First-principles data

Calculations on cubic Li$_{3}$Bi with r2SCAN+rVV10 yield a ΔE$_{f}$ of -0.62 eV per atom. Measurements on it find a formation enthalpy of -0.6019 eV/atom.
With r2SCAN, we obtain for Ac$_{2}$CuSbS$_{5}$ in #36 a ΔE$_{f}$ of -1.53 eV per atom.
Calculations on LuPt$_{2}$Ni intermetallic in #123 with r2SCAN yield a ΔE$_{f}$ of -0.90 eV per atom.
Calculations on La$_{2}$HgO$_{2}$S$_{2}$ in #137 with r2SCAN yield a ΔE$_{f}$ of -2.53 eV per atom.